Simulation summary

| compound | space group | theory | result |
|---|---|---|---|
| AuLaO3 | Pnma, No. 62 | r2SCAN | unit cell volume (20 atoms) 296.0 Å³ |
| rock-salt BaSe | Fm-3m | PET-OMat-S (machine-learned potential) | cell volume V (8 atoms) 299.1 Å³ |
| ZrVRu2 | Fm-3m | optB88-vdW | volume of the conventional unit cell 250.0 Å³; number of formula units Z 4 |
| V2Ti3CN4 | R3m, No. 160 | GFN1-xTB (tight binding) | conventional cell volume (hexagonal axes) 257.0 Å³; number of formula units Z 3 |
| SnHf2 | Pnma, No. 62 | r2SCAN | unit cell volume 258.0 Å³; number of formula units Z 4; volume per atom 21.50 Å³ |
| Pb3SeTe2 | P-3m1 | PBEsol | unit cell volume 190.0 Å³; number of formula units Z 1 |
| Se (selenium) | P3121, No. 152 | LDA | unit cell volume (3 atoms) 70.64 Å³; volume per atom 23.55 Å³ |
| PaBa2CsS5 | Immm, No. 71 | r²SCAN+rVV10 | volume of the conventional unit cell (18 atoms) 591.5 Å³ |